Computed values

Formula, Space group, System, Theory, Remark, Result
rhombohedral dysprosium oxyfluoride, -, oxygen-site carbon, r2SCAN with HSE06 band edges, further charges may be stable; 4f levels left out, transition level above valence band (+4/+2) 2.64 eV; transition level below conduction band (+4/+2) 4.02 eV; transition level above valence band (+2/+1) 3.21 eV; transition level below conduction band (+2/+1) 3.45 eV; transition level above valence band (+1/0) 3.23 eV; transition level below conduction band (+1/0) 3.43 eV
Sc5NiPd2, Pbam, -, r²SCAN, -, permittivity at 633 nm (ε1) -2.2; permittivity at 633 nm (ε2) 15
NaHf₂N₃, P3̄m1, -0.5% biaxial strain in the (0001) plane, PET-MAD-S 1.6 (machine-learned potential), -, lowest optical phonon at the zone centre (negative if imaginary) 70.75 cm⁻¹
LaRuSn₃(1 0 0) surface, Pm3̄n, -, r²SCAN, -, surface energy 0.98 J/m²
germanium carbide (GeC), P2/m, "two-dimensional crystal, 2 layers", PET-OMat-S+D3(BJ) (machine-learned potential), -, cleavage energy 0.40 J/m²
PoCl6F2, P-1, -, r2SCAN+rVV10, -, electron density of states mass 1.1 m_e; effective density of conduction states at 300 K 3e+19 per cm³; distance to the next conduction band 1.31 eV; hole mass 5.9 m_e; hole density of states mass 8.4 m_e; effective density of valence states at 300 K 6.1e+20 per cm³
Sr₂Mg₃Ag, R3̄m, -, r²SCAN, -, colour CIELAB (L*) 91; colour CIELAB (a*) -4; colour CIELAB (b*) 9; colour CIELAB (C*) 10
CeGeOSe₂, P2₁/m, -, r²SCAN, -, states at the Fermi level per eV per atom of its element (Ce 5d) 0.045; states at the Fermi level per eV per atom of its element (Ce 4f) 2.79; states at the Fermi level per eV per atom of its element (Ge 4s) 0.20; states at the Fermi level per eV per atom of its element (Ge 4p) 0.13; states at the Fermi level per eV per atom of its element (O 2p) 0.036; states at the Fermi level per eV per atom of its element (Se 4p) 0.27
Wadsley–Roth Nb₉O₂₁(PO₄), I4̄, interstitial niobium, r2SCAN with HSE06 band edges, "further charges may be stable; By its imaginary polar vibration the perfect crystal would distort at 0 K, and these numbers are for the undistorted form", unpaired electrons (charge +5) 0.00; unpaired electrons (charge +4) 1
Gd2GeAt2, P-3m1, -, r2SCAN+rVV10, -, mean spins with what they induce (Gd) 7 μB
rutile tin dioxide, P4₂/mnm, tin-site zinc next to tin-site antimony, HSE06, shallow levels aren't counted, highest stable charge 2 e; lowest stable charge -1 e
Ge5OSe4, P21/m, -, r2SCAN+rVV10, -, net moment 0.00 μB per atom